First-principles data

r2SCAN+U run on Ba4SrMo3O12 in Immm finished: unit-cell volume (40 atoms) = 589.2 Å³, volume per atom = 14.73 Å³
SevenNet-0+D3(BJ) (machine-learned potential) run on Sn2GeSe6 in P-31m finished: unit cell volume = 227.9 Å³, number of formula units Z = 1
r2SCAN run on A15 Ti3Ir in Pm-3n finished: unit-cell volume (Z = 2) = 125.3 Å³
LDA run on CuS2Zn in P-4m2, tetragonal finished: unit cell volume (4 atoms) = 71.08 Å³
PBEsol run on Cu2Zn3 in Fdd2 finished: unit-cell volume (40 atoms) = 505.8 Å³, volume per atom = 12.64 Å³
r2SCAN run on SSn3Zr5 in P6_3/mcm, hexagonal finished: unit cell volume = 379.8 Å³, number of atoms in the cell = 18
r2SCAN run on AgLiP2Sr2 in P-6m2, hexagonal finished: cell volume V = 136.9 Å³, number of formula units Z = 1, volume per atom = 22.82 Å³
PET-OMat-S (machine-learned potential) run on AsIn8Mg4Sb3 in Cm, monoclinic finished: unit-cell volume = 863.3 Å³, number of formula units Z = 2
r2SCAN run on MnPt5 in Cmmm, orthorhombic finished: volume of the unit cell = 181.2 Å³, number of atoms in the cell = 12, volume per atom = 15.10 Å³
r2SCAN run on Al3Co2Pd3Zn in I4mm, tetragonal finished: conventional cell volume (Z = 2) = 240.8 Å³
PBEsol run on Sr2Ir2GeSi in P4mm finished: unit cell volume = 139.8 Å³, number of formula units Z = 1
r2SCAN run on HgLi2Se4Si in I-42m, tetragonal finished: unit cell volume (Z = 2) = 384.5 Å³
r2SCAN run on CrOsTa2 in P4/mmm, tetragonal finished: unit cell volume (4 atoms) = 61.07 Å³
PET-OMat-S (machine-learned potential) run on PtRuSi2Zr in I-4m2, tetragonal finished: unit cell volume = 158.4 Å³, number of atoms in the cell = 10
PBEsol run on Co6MnMo in Amm2, orthorhombic (remark: doubtful: the cells may be in different spin or electronic states, so their differences needn't come from the stated change) finished: cell volume = 171.0 Å³, number of atoms in the cell = 16
r2SCAN+rVV10 run on smirnite (Bi2O5Te) finished: unit-cell volume = 1043 Å³, number of atoms in the cell = 64, volume per atom = 16.30 Å³
SevenNet-0 (machine-learned potential) run on AlInS3 in P6_3/mmc, hexagonal finished: cell volume V = 212.4 Å³, number of atoms in the cell = 10
r2SCAN+U run on Cr3FO12Sr5 in P2_1, monoclinic finished: conventional cell volume = 638.0 Å³, number of atoms in the cell = 42
MACE-MPA-0 (machine-learned potential) run on As3Na5Sr2 in I4/mmm, tetragonal finished: cell volume V (20 atoms) = 561.3 Å³
r2SCAN+rVV10 run on Sb3ScTe6 in P-3m1, trigonal finished: volume of the conventional unit cell = 312.9 Å³, number of atoms in the cell = 10
r2SCAN run on CaCu4Zn in Cmmm, orthorhombic finished: unit cell volume = 183.0 Å³, number of atoms in the cell = 12
r2SCAN run on Be2N3P in Cmc2_1, orthorhombic finished: cell volume V = 187.4 Å³, number of atoms in the cell = 24
PBE run on Ba2LaO6Sb in C2/m, monoclinic finished: unit-cell volume (20 atoms) = 330.2 Å³
r2SCAN run on Ga2InP4Ti in P-42m, tetragonal finished: volume of the unit cell = 177.3 Å³, number of formula units Z = 1